According to r²SCAN, the (110) surface of FeCoSn4 in I422 (ending in half a plane of Sn over Sn and FeCo) has a local moment on the iron atoms nearest the surface of 2.77 Bohr magnetons and a local moment on the cobalt atoms nearest the surface of 1.32 Bohr magnetons.
According to r²SCAN+U, a (121̄)-oriented Ca₂MnO₆V surface in P2₁/m (outermost layer 2 O, subsurface O) has a local moment on the manganese atoms nearest the surface of 3.08 Bohr magnetons.